Computed values

At the r2SCAN level, monoclinic NbZr$_2$ (C2/m) shows a zirconium 4d occupation number per atom of 3.0, a band center ε_4d − E$_F$ of occupied Zr states of -1.41 eV, a niobium 4d occupation number per atom of 4.4 and a band center ε_4d − E$_F$ of occupied Nb states of -1.36 eV.

According to r²SCAN+rVV10, triclinic C$_{14}$H$_{24}$CuN$_2$O$_{10}$S$_4$ (P-1) has a carbon 2p occupation number per atom of 2.9, a C 2p-band center vs. VBM (occupied states) of -5.10 eV, an oxygen 2p occupation number per atom of 4.9, an O 2p-band center vs. VBM (occupied states) of -3.40 eV, a sulfur 3p occupation number per atom of 2.0 and a S 3p-band center vs. VBM (occupied states) of -5.39 eV.

According to r²SCAN+rVV10, orthorhombic niobium pentafluoride (Pnma) has a niobium 4d occupation number per atom of 2.2, a Nb 4d-band center vs. VBM (occupied states) of -2.85 eV, a fluorine 2p occupation number per atom of 5.4 and a F 2p-band center vs. VBM (occupied states) of -1.43 eV.

According to r2SCAN, La2Zn2Al (C2/m) has an aluminum 3p occupation number per atom of 2.6 and a band center ε_3p − E$_F$ of occupied Al states of -1.90 eV.

At the r2SCAN level, FeCoGe4 (Cmmm) shows a germanium 4p occupation number per atom of 2.5 and a band center ε_4p − E$_F$ of occupied Ge states of -3.38 eV.

According to r2SCAN, cubic InPt$_4$Y (F-43m) has an indium 5p occupation number per atom of 1.9 and a band center ε_5p − E$_F$ of occupied In states of -4.25 eV.

At the r²SCAN+rVV10 level, monoclinic S$_4$SiTlY (P2$_1$/m) shows a thallium 6s occupation number per atom of 1.9, a Tl 6s-band center vs. VBM (occupied states) of -3.67 eV, a thallium 6p occupation number per atom of 0.8, an yttrium 4d occupation number per atom of 1.7, a silicon 3p occupation number per atom of 2.2 and a sulfur 3p occupation number per atom of 4.7.

According to r²SCAN+rVV10, triclinic C$_{16}$H$_{12}$ClFO$_3$S (P-1) has a sulfur 3p occupation number per atom of 1.6, a S 3p-band center vs. VBM (occupied states) of -7.34 eV, a chlorine 3p occupation number per atom of 5.1, a Cl 3p-band center vs. VBM (occupied states) of -3.06 eV, a fluorine 2p occupation number per atom of 5.2 and a F 2p-band center vs. VBM (occupied states) of -6.06 eV.

According to r2SCAN, trigonal Ir$_2$Y$_3$ (P-3m1) has an yttrium 4d occupation number per atom of 2.0, a band center ε_4d − E$_F$ of occupied Y states of -2.24 eV, an iridium 5d occupation number per atom of 8.1 and a band center ε_5d − E$_F$ of occupied Ir states of -2.43 eV.

According to r²SCAN+rVV10, triclinic C$_{15}$H$_{18}$N$_2$O$_2$ (P1) has a carbon 2p occupation number per atom of 2.8, a C 2p-band center vs. VBM (occupied states) of -4.88 eV, a hydrogen 1s occupation number per atom of 0.7, a H 1s-band center vs. VBM (occupied states) of -5.31 eV, an oxygen 2p occupation number per atom of 4.7 and an O 2p-band center vs. VBM (occupied states) of -3.27 eV.

At the r2SCAN level, SiO2 (Cmcm) shows a silicon 3p occupation number per atom of 0.9, a Si 3p-band center vs. VBM (occupied states) of -4.79 eV, an oxygen 2p occupation number per atom of 5.2 and an O 2p-band center vs. VBM (occupied states) of -2.88 eV.

According to r²SCAN+U+rVV10, monoclinic Li$_2$Mn(SO$_4$)$_2$·2H$_2$O (P2$_1$/c) has a manganese 3d occupation number per atom of 5.2, a Mn 3d-band center vs. VBM (occupied states) of -1.91 eV, a hydrogen 1s occupation number per atom of 0.4, a H 1s-band center vs. VBM (occupied states) of -8.19 eV, a sulfur 3p occupation number per atom of 1.2 and a S 3p-band center vs. VBM (occupied states) of -7.20 eV.

At the r2SCAN level, TiV4Ir5 (Pmma) shows a titanium 3d occupation number per atom of 2.9, a band center ε_3d − E$_F$ of occupied Ti states of -2.56 eV, a vanadium 3d occupation number per atom of 3.9, a band center ε_3d − E$_F$ of occupied V states of -2.35 eV, an iridium 5d occupation number per atom of 7.9 and a band center ε_5d − E$_F$ of occupied Ir states of -3.66 eV.

At the r²SCAN+rVV10 level, monoclinic AuFeSb$_6$ (C2/m) shows an antimony 5p occupation number per atom of 3.3 and a band center ε_5p − E$_F$ of occupied Sb states of -3.63 eV.

At the r²SCAN+rVV10 level, triclinic F$_8$O$_2$V$_2$Zn (P-1) shows a fluorine 2p occupation number per atom of 5.6 and a F 2p-band center vs. VBM (occupied states) of -2.25 eV.

At the r2SCAN level, hexagonal Al$_9$BaIr$_2$ (P6/mmm) shows a barium 5p occupation number per atom of 5.9, a band center ε_5p − E$_F$ of occupied Ba states of -14.11 eV, an iridium 5d occupation number per atom of 8.2, a band center ε_5d − E$_F$ of occupied Ir states of -4.10 eV, an aluminum 3p occupation number per atom of 2.2 and a band center ε_3p − E$_F$ of occupied Al states of -3.64 eV.

At the r²SCAN+rVV10 level, TlInSnBr4 (Cmcm) shows a tin 5s occupation number per atom of 1.9, a Sn 5s-band center vs. VBM (occupied states) of -6.09 eV, a tin 5p occupation number per atom of 1.6, a bromine 4p occupation number per atom of 5.4 and a Br 4p-band center vs. VBM (occupied states) of -3.46 eV.

According to r²SCAN+U, triclinic O$_{24}$P$_6$SnW$_3$ (P1) has a phosphorus 3p occupation number per atom of 1.0, a P 3p-band center vs. VBM (occupied states) of -7.22 eV, an oxygen 2p occupation number per atom of 5.0 and an O 2p-band center vs. VBM (occupied states) of -4.97 eV.

According to r2SCAN, Ba8PtIn2 (C2/m) has an indium 5p occupation number per atom of 3.3 and a band center ε_5p − E$_F$ of occupied In states of -0.83 eV.

At the r2SCAN level, tetragonal As$_3$La$_2$Ni$_4$Zn (P-4m2) shows a zinc 3d occupation number per atom of 10, a band center ε_3d − E$_F$ of occupied Zn states of -7.60 eV, an arsenic 4s occupation number per atom of 1.5, a band center ε_4s − E$_F$ of occupied As states of -11.76 eV, an arsenic 4p occupation number per atom of 3.8 and a band center ε_4p − E$_F$ of occupied As states of -4.04 eV.

At the r2SCAN level, tetragonal NbOScZr$_2$ (P4/mmm) shows an oxygen 2p occupation number per atom of 4.9 and a band center ε_2p − E$_F$ of occupied O states of -6.95 eV.

At the r²SCAN+rVV10 level, trigonal Cl$_6$Mg$_2$Sn (P-31m) shows a tin 5s occupation number per atom of 2.0, a Sn 5s-band center vs. VBM (occupied states) of -4.44 eV, a tin 5p occupation number per atom of 1.2, a chlorine 3p occupation number per atom of 5.7 and a Cl 3p-band center vs. VBM (occupied states) of -2.61 eV.

At the r²SCAN+rVV10 level, triclinic P$_2$S$_7$ (P-1) shows a phosphorus 3p occupation number per atom of 2.8, a sulfur 3p occupation number per atom of 4.3 and a S 3p-band center vs. VBM (occupied states) of -2.80 eV.

At the r2SCAN level, wurtzite-derived β-copper gallium oxide shows a copper 3d occupation number per atom of 9.7, a Cu 3d-band center vs. VBM (occupied states) of -0.75 eV, a gallium 4s occupation number per atom of 0.5, a Ga 4s-band center vs. VBM (occupied states) of -8.03 eV, a gallium 4p occupation number per atom of 0.8 and a Ga 4p-band center vs. VBM (occupied states) of -5.88 eV.

According to r²SCAN+rVV10, monoclinic C$_9$H$_8$MgN$_2$O$_6$ (Cc) has a nitrogen 2p occupation number per atom of 3.7, a N 2p-band center vs. VBM (occupied states) of -5.17 eV, a hydrogen 1s occupation number per atom of 0.5, a H 1s-band center vs. VBM (occupied states) of -6.93 eV, a carbon 2p occupation number per atom of 2.5 and a C 2p-band center vs. VBM (occupied states) of -5.13 eV.

At the r²SCAN+U level, triclinic CuGe$_4$Ho$_2$O$_{12}$ (P-1) shows a holmium 5d occupation number per atom of 1.1, a Ho 5d-band center vs. VBM (occupied states) of -2.84 eV, a copper 3d occupation number per atom of 9.2, a Cu 3d-band center vs. VBM (occupied states) of -3.01 eV, a germanium 4s occupation number per atom of 0.5 and a Ge 4s-band center vs. VBM (occupied states) of -7.39 eV.

According to r²SCAN+rVV10, monoclinic Ga$_2$Hg$_3$I$_2$ (P2/m) has a mercury 5d occupation number per atom of 9.9, a band center ε_5d − E$_F$ of occupied Hg states of -7.30 eV, a gallium 4s occupation number per atom of 1.7, a band center ε_4s − E$_F$ of occupied Ga states of -5.81 eV, a gallium 4p occupation number per atom of 2.0 and an iodine 5p occupation number per atom of 5.2.

According to r2SCAN, orthorhombic Ga$_2$NiPt$_5$ (Pbam) has a gallium 4p occupation number per atom of 2.2 and a band center ε_4p − E$_F$ of occupied Ga states of -4.88 eV.

According to r2SCAN, monoclinic Nb$_3$Ti$_3$Zr (P2$_1$/m) has a zirconium 4d occupation number per atom of 3.1, a band center ε_4d − E$_F$ of occupied Zr states of -1.58 eV, a titanium 3d occupation number per atom of 2.8, a band center ε_3d − E$_F$ of occupied Ti states of -1.20 eV, a niobium 4d occupation number per atom of 4.5 and a band center ε_4d − E$_F$ of occupied Nb states of -1.51 eV.

At the r²SCAN+rVV10 level, CsTl2U3S8 (Cm) shows a uranium 5f occupation number per atom of 2.8, a U 5f-band center vs. VBM (occupied states) of -1.05 eV, a sulfur 3p occupation number per atom of 4.5 and a S 3p-band center vs. VBM (occupied states) of -2.66 eV.

At the r²SCAN+rVV10 level, triclinic C$_6$H$_6$N$_4$O$_8$ (P-1) shows a carbon 2p occupation number per atom of 2.3, a C 2p-band center vs. VBM (occupied states) of -6.16 eV, a hydrogen 1s occupation number per atom of 0.7, a H 1s-band center vs. VBM (occupied states) of -5.75 eV, an oxygen 2p occupation number per atom of 4.4 and an O 2p-band center vs. VBM (occupied states) of -3.58 eV.

At the r2SCAN level, orthorhombic rubidium dysprosium sulfate (Pnna) shows an oxygen 2p occupation number per atom of 4.9 and an O 2p-band center vs. VBM (occupied states) of -2.67 eV.